| compound | symmetry | system | method | remark | result |
|---|---|---|---|---|---|
| Li₇IrO₆ | No. 146 | - | HSE06 | - | computed electronic band gap 1.6 eV |
| HfCo2Au | P4/mmm | - | r2SCAN | - | average interband dielectric loss factor ε″ over the 800–2500 nm band 21 |
| Ti₂.₅Sc₂.₅Ge₄ | No. 62 | disordered solid solution | r2SCAN | - | ΔE_f -0.8 eV per atom |
| EuZnAsF | No. 129 | temperature: 300 K | r2SCAN | - | lattice thermal conductivity along the a axis within a single 100 nm grain 3.2 W/m·K; intragranular κ_lat along the b axis (grain size 100 nm) 3.2 W/m·K; κ_L along c in a single 100 nm grain 1.8 W/m·K |
| LaYSc₂O₆ | No. 31 | - | r2SCAN | doubtful | harmonic mean of the directional hole effective masses 1.086 m_e |
| Sc₅NiAg₄ | - | thin film exposing the (110) face, ca. 9 Å thick, in the ordered crystal's own setting, outermost Ag sites occupied by Au | PBEsol | - | computed electronic band gap 0.0 eV |
| Mg₂NiO₃ | No. 164 | neutral O vacancy (next to 3 Mg and 3 Ni), 54 atoms per supercell | r2SCAN | - | largest on-site spin moment 1.667 μB |
| Mg3NbAu4 | P4/mmm | +2% biaxial strain in the (001) plane | HISS+SOC | - | computed electronic band gap 0.0 eV |